With r²SCAN+rVV10, we obtain for Ge2Sb4SeTe7 (Cm) a conventional cell volume of 854.8 Å³ and a number of formula units Z of 2.
With DFT-r2SCAN, we obtain for CeCuPN (P4/nmm, no. 129) a unit cell volume (Z = 2) of 127.0 Å³.
With r²SCAN+rVV10, we obtain for SrCuSb (P63/mmc, no. 194) a volume of the conventional unit cell (Z = 2) of 154.0 Å³.
Calculations on Rb2SiF6 (Fm-3m) with SevenNet-l3i5 (machine-learned potential) yield a unit cell volume of 635.3 Å³ and a number of atoms in the cell of 36.
With PET-OMAD-S (machine-learned potential), we obtain for C15 CaAl2 a cell volume (24 atoms) of 501.5 Å³.
With DFT-r2SCAN, we obtain for Zr2BiN (P63/mmc, no. 194) a conventional cell volume (Z = 2) of 145.8 Å³.
Calculations on CsSnClI2 (P4/mmm, no. 123) with PET-OMat-S (machine-learned potential) yield a cell volume V of 224.7 Å³, a number of atoms in the cell of 5 and a volume per atom of 44.94 Å³.
With revPBE, we obtain for MgAl2TiO6 (R-3, no. 148) a cell volume V (hexagonal axes, 30 atoms) of 311.6 Å³.
Calculations on PdAu3Ga2 (C2/m) with DFT-r2SCAN yield a unit cell volume of 400.3 Å³ and a number of atoms in the cell of 24.
With DFT-PBE, we obtain for MgCdTe2 (R3m, no. 160) a volume of the conventional unit cell (hexagonal axes) of 424.0 Å³, a number of formula units Z of 3 and a volume per atom of 35.33 Å³.
With DFT-PBEsol, we obtain for Sc5Ni (C2/m, no. 12) a volume of the unit cell (Z = 2) of 249.6 Å³.
With DFT-PBEsol, we obtain for AgCu2 (Cmcm, no. 63) a unit cell volume of 158.3 Å³ and a number of atoms in the cell of 12.
Calculations on HfZrSe2Te2 (P-3m1) with rev-vdW-DF2 yield a volume of the conventional unit cell of 163.9 Å³, a number of formula units Z of 1 and a volume per atom of 27.32 Å³.
Calculations on GeC3Si12 (I-4m2) with DFT-PBEsol yield a unit cell volume of 515.7 Å³ and a number of formula units Z of 2.
Calculations on LaZnSi2 (I41/amd, no. 141) with DFT-r2SCAN yield a unit cell volume of 636.5 Å³ and a number of formula units Z of 8.
With WC, we obtain for Pd2InGa (P4/mmm, no. 123) a unit cell volume of 63.43 Å³ and a number of formula units Z of 1.
With DFT (LDA), we obtain for wurtzite CdS (P63mc) a cell volume V (4 atoms) of 95.93 Å³.
With DFT-HSE06, we obtain for Cs2PbClI3Br2 (Fmm2, no. 42) a unit cell volume of 1572 Å³, a number of formula units Z of 4 and a volume per atom of 43.67 Å³.
Calculations on MgCd2CoO4 (P3m1, no. 156) with MACE-MPA-0 (machine-learned potential) (remark: not the ground state) yield a volume of the unit cell (8 atoms) of 115.8 Å³.
With DFT-PBEsol, we obtain for In3Al4P4Sb3 (R3m) a unit cell volume (hexagonal axes) of 1086 Å³ and a number of atoms in the cell of 42.
With PET-OMat-S+D3(BJ) (machine-learned potential), we obtain for hexagonal chromium disilicide a unit-cell volume (Z = 3) of 103.1 Å³.
Calculations on HfIn (P4/mmm, no. 123) with DFT-r2SCAN yield a cell volume (2 atoms) of 42.68 Å³ and a volume per atom of 21.34 Å³.
With PET-OMAD-S (machine-learned potential), we obtain for Ga2AsSb (P3m1) a volume of the conventional unit cell of 102.2 Å³ and a number of formula units Z of 1.
With PET-OMat-S (machine-learned potential), we obtain for Pd2Ni3In3 (P-62m) a cell volume V (8 atoms) of 132.6 Å³.